Compound	Space group	System	Functional	Remark	Result
CuGe2P3	Imm2	-	r2SCAN	-	mean phonon frequency (Cu) 160 cm-1; mean phonon frequency (Ge) 191 cm-1; mean phonon frequency (P) 312 cm-1
Sc4CoRh3	Pmmm	-	r2SCAN	-	plasma frequency 3.55 eV; rms Fermi velocity 5.20 ×10⁵ m/s; resistivity times mean free path 23.1 ×10⁻¹⁶ Ω m²; lowest plasma frequency 2.88 eV; highest plasma frequency 3.85 eV; resistivity times mean free path along best axis 21.4 ×10⁻¹⁶ Ω m²
Ta2V4Ge3N3	C2/c	-	r2SCAN	-	formation energy -0.74 eV per atom
PtAg₃	Pm3̄m	pressurized to 2 GPa	EAM (force field)	-	lowest optical phonon at the zone centre (negative if imaginary) 108.4 cm⁻¹
LiAgSn₂Cl₆	R3	-	r²SCAN+rVV10	-	electron effective mass 1.40 electron masses
Rb₂ScSi₄O₁₀F	I4/m	electrons as charge carriers	r²SCAN + SOC	-	highest power factor over relaxation time (300 K) 3.8 ×10¹⁰ W/(m K² s); highest power factor over relaxation time (600 K) 9.4 ×10¹⁰ W/(m K² s); highest power factor over relaxation time (900 K) 15 ×10¹⁰ W/(m K² s)
silicon-carbon-hydrogen glass (67 at.% Si, 8 at.% C and 25 at.% H, mass density 2.216 g cm⁻³)	-	-	r²SCAN+rVV10	a learned potential made the glass	Young's modulus 102.402 GPa; mean coordination 3.998; mean bond length 2.297 Å; formation energy 0.187 eV/atom; pressure 2.517 GPa
C2H2N4O12	P21/c	+1.2% biaxial strain in the (010) plane	r²SCAN+D3(BJ)	-	longest distance from O to its first shell of neighbours 1.477 Å; strain normal to the (010) plane -0.667 %
Li₃AlN₂	Ia3̄	lithium interstitial	r²SCAN with HSE06 band edges	-	transition level above valence band (+1/0) 4.08 eV; transition level below conduction band (+1/0) 0.07 eV
MgPd₄Cu₃	P4/mmm	-	r2SCAN	-	mean Bader basin volume (Mg) 5.1 Å³; mean Bader basin volume (Pd) 17.5 Å³; mean Bader basin volume (Cu) 11.5 Å³
Cs₂Ag₂MgBr₆	R3̄m	-	HSE06	-	calculated least direct gap 3.17 eV; calculated band gap with spin-orbit coupling 3.11 eV
RbNaZn₂P₂	P3̄m1	-	evGW0@PBEsol	-	calculated smallest direct gap 1.601 eV
BaCaZnAu₂	I4̄m2	-	r2SCAN	-	volume 26.4 Å³ per atom
BaCu2O2	I41/amd	Hg substituting for Cu, 1 in 12	PBEsol	-	substitution energy 1.15 eV
glassy Co₀.₆B₀.₂₈C₀.₀₆W₀.₀₆	-	-	r2SCAN	a learned potential made the glass	density 9.03 g/cm³
Ti3Pt5	P4/mmm	(110) surface, 11.7 Å film	optPBE-vdW	doubtful: it includes the strain energy of another functional's geometry	surface energy 1.60 J/m²
Sc₄GaGeC₂	P6̄m2	-	r2SCAN	-	permittivity at 633 nm (ε1) -2.4; permittivity at 633 nm (ε2) 15
SrAu3Ga2	C2/m	-	r2SCAN	-	electrons per atom (filled shells, Au 5d) 9.6; band centre from the Fermi level (filled shells, Au 5d) -4.83 eV; electrons per atom (filled shells, Ga 4s) 1.5; band centre from the Fermi level (filled shells, Ga 4s) -6.40 eV; electrons per atom (filled shells, Ga 4p) 2.6; band centre from the Fermi level (filled shells, Ga 4p) -3.17 eV
Y₂Ni₄GeSi₃	P4̄m2	-	r2SCAN	-	states at the Fermi level 0.48 per eV per atom
Cu₂Al₂TeS₃	C2	-	r2SCAN	signs depend on the cell's orientation	piezoelectric strain coefficient (d34) -2.2 pC/N; piezoelectric strain coefficient (d36) -0.7 pC/N
K2RaTa2O7	I4/mmm	-	r²SCAN + SOC	-	valence spin splitting 0.00 meV; valence spin splitting coefficient α 0.00 eV Å; conduction spin splitting 0.00 meV; conduction spin splitting coefficient α 0.00 eV Å
Zr₂CuAu	Pmma	-	r2SCAN	-	wavelength (dip in reflectance) 700 nm; reflectance (dip in reflectance) 50 %
ZrNb₃Fe₈	R3m	-	r2SCAN	-	mean Bader basin volume (Zr) 13.6 Å³; mean Bader basin volume (Nb) 15.5 Å³; mean Bader basin volume (Fe) 13.5 Å³
GaAl₂CrS₆	C2/c	-	r2SCAN	-	rms displacement along one axis at 0 K (Ga) 0.046 Å; rms displacement along one axis at 0 K (Al) 0.051 Å; rms displacement along one axis at 0 K (Cr) 0.042 Å; rms displacement along one axis at 0 K (S) 0.051 Å
ScZrMo₂C₃	Cm	-	r2SCAN	-	plasma frequency 3.48 eV; rms Fermi velocity 4.12 ×10⁵ m/s; resistivity times mean free path 17.6 ×10⁻¹⁶ Ω m²; lowest plasma frequency 3.30 eV; highest plasma frequency 3.81 eV; resistivity times mean free path along best axis 14.6 ×10⁻¹⁶ Ω m²
Hf₂Ta₂TeS₃Se₄	Cm	-	HSE06+D3(BJ)	-	calculated band gap 0.00 eV
RbNdMo₂O₈	Pbcn	-	r²SCAN+rVV10	-	density 4.63 g/cm³; energy above competing phases 10 meV/atom
kieserite (MgSO₄·H₂O)	-	hydrogen interstitial, at the allowed chemical potentials that minimize its formation energy	r²SCAN with HSE06 band edges	-	formation energy with Fermi level at valence band top (charge +1) -1.73 eV; formation energy with Fermi level at valence band top (charge 0) 2.77 eV; formation energy with Fermi level at valence band top (charge -1) 6.25 eV
NaLuCu₂P₂	P3̄m1	-	r2SCAN	-	quadrupole coupling size (Lu) 45.3 MHz; highest NQR line (Lu) 9.71 MHz; field gradient Vzz (Cu) 9.34 ×10²¹ V/m²; field gradient's asymmetry (Cu) 0.00; quadrupole coupling size (Cu) 49.7 MHz; highest NQR line (Cu) 24.9 MHz
NaH₂AsO₄·H₂O	P2₁/m	p-type carriers	HSE06 + SOC	The holes are so heavy that they may hop rather than move in bands, which the calculation assumes	Seebeck coefficient at 900 K (doping 1e+18 per cm³) 874 μV/K; Seebeck coefficient at 900 K (doping 1e+19 per cm³) 676 μV/K; Seebeck coefficient at 900 K (doping 1e+20 per cm³) 478 μV/K; Seebeck coefficient at 900 K (doping 1e+21 per cm³) 280 μV/K
TaNiGa	F-43m	-	r2SCAN	-	vibrational free energy (50 K) 36 meV/atom; vibrational free energy (100 K) 34 meV/atom; vibrational free energy (200 K) 19 meV/atom; vibrational free energy (298 K) -7 meV/atom; vibrational free energy (600 K) -127 meV/atom; vibrational free energy (1000 K) -345 meV/atom
CaCo₂B₂	I4/mmm	-	r2SCAN	-	absorption of a small sphere in water (400 to 700 nm) 18 μm²/μm³; absorption of a small sphere in water (700 to 1350 nm) 8.8 μm²/μm³